monoclinic Cu3Ga3Te4Se2 [C2, no. 5], thulium replacing copper, site 4c at 0.04 0 0.29 by r2SCAN+rVV10 with HSE06 band edges (remark: further charges may be stable) → no-phonon line energy for electron trapping by the defect in charge state +1 0.67 eV, lattice relaxation energy for electron capture by the +1 charge state 0.44 eV, ⟨ħω⟩ (e⁻ capture, initial q = +1) 13 meV, lower bound on the Huang–Rhys factor S for electron capture in charge state +1 33.8, classical barrier for nonradiative electron capture in the +1 charge state 0.03 eV
BeSiAsP [I212121], P vacancy by r2SCAN with HSE06 band edges → ZPL (h⁺ capture at q = 0) 0.86 eV, reorganization energy for hole capture by the q = 0 defect 0.21 eV, avg. phonon energy (h⁺ capture at q = 0) 31 meV, lower bound on the Huang–Rhys factor S for hole capture in charge state 0 6.8, classical barrier height E_b for nonradiative h⁺ capture at q = 0 0.49 eV, luminescence peak if a centre of charge 0 captures a hole radiatively 0.65 eV
polar orthorhombic zirconia, silver replacing zirconium by r2SCAN with HSE06 band edges → ZPL (h⁺ capture at q = -3) 2.90 eV, reorganization energy for hole capture by the q = -3 defect 0.91 eV, avg. phonon energy (h⁺ capture at q = -3) 59 meV, lower bound on the Huang–Rhys factor S for hole capture in charge state -3 15.5, luminescence peak if a centre of charge -3 captures a hole radiatively 1.99 eV
tetragonal BeCN2 [I-42d, no. 122], phosphorus replacing nitrogen by r2SCAN with HSE06 band edges (remark: further charges may be stable) → ZPL (h⁺ capture at q = -2) 3.68 eV, reorganization energy for hole capture by the q = -2 defect 0.70 eV, avg. phonon energy (h⁺ capture at q = -2) 96 meV, luminescence peak if a centre of charge -2 captures a hole radiatively 2.99 eV
monoclinic RbTi2Br9 [P2/c, no. 13], hydrogen at an interstitial site by r2SCAN+rVV10 with HSE06 band edges → ZPL (h⁺ capture at q = 0) 1.87 eV, reorganization energy for hole capture by the q = 0 defect 0.34 eV, luminescence peak if a centre of charge 0 captures a hole radiatively 1.53 eV, full width at half maximum of the emission band at 300 K for hole capture at charge 0 0.32 eV
wurtzite CdS [P63mc], interstitial Cd by DD-RSH-CAM (remark: further charges may be stable) → ZPL (h⁺ capture at q = +1) 2.38 eV, reorganization energy for hole capture by the q = +1 defect 0.58 eV, avg. phonon energy (h⁺ capture at q = +1) 27 meV, lower bound on the Huang–Rhys factor S for hole capture in charge state +1 21.8, classical barrier height E_b for nonradiative h⁺ capture at q = +1 1.39 eV, luminescence peak if a centre of charge +1 captures a hole radiatively 1.80 eV
cubic Hg3Se2Cl2 [I213, no. 199], mercury-on-selenium antisite by r2SCAN+rVV10 with HSE06 band edges → no-phonon line energy for electron trapping by the defect in charge state +1 1.46 eV, lattice relaxation energy for electron capture by the +1 charge state 0.88 eV, ⟨ħω⟩ (e⁻ capture, initial q = +1) 10 meV, classical barrier for nonradiative electron capture in the +1 charge state 0.09 eV, E_em (radiative e⁻ capture, initial charge +1) 0.57 eV, FWHM at 300 K of the luminescence from electron capture by a centre of charge +1 0.51 eV
SrIn2O4 [Pnma], O vacancy, site 4c at 0.48 0.25 0.28 by r2SCAN with HSE06 band edges (remark: further charges may be stable) → ZPL (h⁺ capture at q = +1) 2.54 eV, reorganization energy for hole capture by the q = +1 defect 0.82 eV, avg. phonon energy (h⁺ capture at q = +1) 42 meV, lower bound on the Huang–Rhys factor S for hole capture in charge state +1 19.7, classical barrier height E_b for nonradiative h⁺ capture at q = +1 0.89 eV, luminescence peak if a centre of charge +1 captures a hole radiatively 1.71 eV
triclinic ScPSe3S [P-1, no. 2], native selenium interstitial by r2SCAN+rVV10 with HSE06 band edges (remark: further charges may be stable) → no-phonon line energy for electron trapping by the defect in charge state +1 1.26 eV, lattice relaxation energy for electron capture by the +1 charge state 0.45 eV, ⟨ħω⟩ (e⁻ capture, initial q = +1) 22 meV, lower bound on the Huang–Rhys factor S for electron capture in charge state +1 20.2, classical barrier for nonradiative electron capture in the +1 charge state 0.37 eV, E_em (radiative e⁻ capture, initial charge +1) 0.82 eV
orthorhombic GaTeCl [Pnnm, no. 58], chlorine-on-tellurium antisite by r2SCAN+rVV10 with HSE06 band edges → no-phonon line energy for electron trapping by the defect in charge state 0 1.53 eV, lattice relaxation energy for electron capture by the 0 charge state 1.47 eV, ⟨ħω⟩ (e⁻ capture, initial q = 0) 11 meV, lower bound on the Huang–Rhys factor S for electron capture in charge state 0 129.4, classical barrier for nonradiative electron capture in the 0 charge state 0.00 eV
orthorhombic Ba2BN2F [Pnma, no. 62], silicon replacing boron by r2SCAN with HSE06 band edges → ZPL (h⁺ capture at q = -1) 1.97 eV
MoO3 [Pna21], interstitial Cu by r2SCAN with HSE06 band edges (remark: further charges may be stable) → ZPL (h⁺ capture at q = +2) 1.67 eV, reorganization energy for hole capture by the q = +2 defect 1.32 eV, avg. phonon energy (h⁺ capture at q = +2) 62 meV, lower bound on the Huang–Rhys factor S for hole capture in charge state +2 21.5, classical barrier height E_b for nonradiative h⁺ capture at q = +2 0.02 eV